Calculated properties

amorphous Zn<sub>0.78</sub>Si<sub>0.22</sub>O<sub>1.22</sub> was studied in r2SCAN+rVV10 (remark: a learned potential made the glass), where its density equals 4.71 g/cm³.

Within DFT-r2SCAN, HfS<sub>2</sub> (hafnium disulphide) (Fd-3m) is found to have a density of 5.850 g/cm³, a mean distance to the nearest neighbour of 2.543 Å, a lattice constant a of 10.33 Å and a mean distance from Hf to its 6 nearest neighbours of 2.543 Å. As measured, HfS2 (hexagonal, P-3m1) has a density of 6.03 g/cm³ (theoretical density).

Within r2SCAN+rVV10, In<sub>3</sub>BiTe<sub>6</sub> (R3m) is found to have a density of 6.24 g/cm³, an energy above competing phases of 31 meV/atom and a cohesive energy of 2.90 eV/atom.

Nd3As4Se3 (Pm) was studied in r2SCAN+rVV10, where its density equals 6.79 g/cm³ and its states at Fermi level equals 0.15 per eV per atom.

ZnPd<sub>2</sub>Li<sub>2</sub> (I4/mmm) was studied in DFT-r2SCAN, where its density equals 6.82 g/cm³, its energy above competing phases equals 42 meV/atom, its cohesive energy equals 3.02 eV/atom and its states at Fermi level equals 0.23 per eV per atom.

PtGe<sub>3</sub> (R-3m) was studied in DFT-r2SCAN, where its density equals 8.46 g/cm³, its energy above competing phases equals 98 meV/atom, its cohesive energy equals 4.49 eV/atom and its states at Fermi level equals 0.34 per eV per atom.

Ti6Rh5Au (Immm) was studied in DFT-r2SCAN, where its density equals 9.20 g/cm³.

Mg<sub>4</sub>NiO<sub>6</sub>H<sub>2</sub> (R-3m) was studied in r2SCAN+U+rVV10, where its density equals 3.78 g/cm³ and its energy above competing phases equals 19 meV/atom.

Within DFT-r2SCAN, BiInTe2 (R-3m) is found to have a density of 7.12 g/cm³, an energy above competing phases of 63 meV/atom, a cohesive energy of 2.60 eV/atom and a states at Fermi level of 0.01 per eV per atom.

Within r2SCAN+U, Ni<sub>3</sub>(AsO<sub>4</sub>)<sub>2</sub> (nickel orthoarsenate) (Cmce) is found to have a density of 5.52 g/cm³ and an energy above competing phases of -25 meV/atom. Experiment gives Ni3(AsO4)2 (monoclinic, P21/c) a density of 5.37 g/cm³.

Within r2SCAN+U, Na2FeO3 (C2/m) is found to have a density of 3.85 g/cm³.

Ti<sub>5</sub>ZrON<sub>5</sub> (Cm) (no spin) was studied in DFT-r2SCAN, where its density equals 5.76 g/cm³, its cohesive energy equals 6.71 eV/atom and its states at Fermi level equals 0.408 per eV per atom.

B<sub>2</sub>O<sub>3</sub> (boric oxide) (Pbca) was studied in DFT-r2SCAN, where its density equals 3.13 g/cm³, its energy above competing phases equals 44 meV/atom and its cohesive energy equals 6.68 eV/atom. As measured, B2O3 (amorphous) has a density of 1.84 g/cm³ (commercial glass, from specific gravity). As measured, B2O3 (phase not stated) has a cohesive energy of 6.18 eV per atom.

Within r2SCAN+rVV10, amorphous Ta<sub>0.73</sub>Ti<sub>0.19</sub>Zr<sub>0.08</sub>O<sub>2.36</sub> (remark: a learned potential made the glass) is found to have a density of 6.87 g/cm³.

InFeLa<sub>4</sub> (Immm) was studied in DFT-r2SCAN, where its density equals 6.61 g/cm³.

Within r2SCAN+rVV10, amorphous Ga12Ge6Te82 (remark: a learned potential made the glass) is found to have a density of 5.500 g/cm³, a Young's modulus of 21.007 GPa, a mean coordination of 2.603, a mean bond length of 2.728 Å and a formation energy of -0.024 eV/atom.

Within DFT-r2SCAN, CuGe<sub>2</sub>N<sub>3</sub> (Cmc2<sub>1</sub>) is found to have a density of 6.19 g/cm³ and a cohesive energy of 4.36 eV/atom.

amorphous S<sub>0.38</sub>Ge<sub>0.32</sub>Te<sub>0.18</sub>P<sub>0.12</sub> was studied in r2SCAN+rVV10 (remark: a learned potential made the glass), where its density equals 3.76 g/cm³.

Cu<sub>2</sub>LiSbS<sub>4</sub> (I-4) was studied in r2SCAN+rVV10, where its density equals 4.06 g/cm³, its energy above competing phases equals 23 meV/atom and its cohesive energy equals 3.65 eV/atom.

Within r2SCAN+rVV10, amorphous Nb<sub>0.68</sub>La<sub>0.32</sub>O<sub>2.18</sub> (remark: a learned potential made the glass) is found to have a density of 5.04 g/cm³.

amorphous Se<sub>0.57</sub>Ge<sub>0.2</sub>Si<sub>0.16</sub>Sb<sub>0.07</sub> was studied in r2SCAN+rVV10 (remark: a learned potential made the glass), where its density equals 4.20 g/cm³.

Bi<sub>3</sub>Cu (P-3) was studied in r2SCAN+rVV10, where its density equals 9.79 g/cm³, its energy above competing phases equals 84 meV/atom, its cohesive energy equals 2.86 eV/atom and its states at Fermi level equals 0.22 per eV per atom.

Within DFT-r2SCAN, C3 Mn1 Y3 (Cmcm) is found to have a density of 5.32 g/cm³.

AlFe<sub>2</sub>Ge (I4/mmm) was studied in DFT-r2SCAN, where its density equals 7.00 g/cm³, its energy above competing phases equals 193 meV/atom, its cohesive energy equals 4.18 eV/atom and its states at Fermi level equals 0.57 per eV per atom.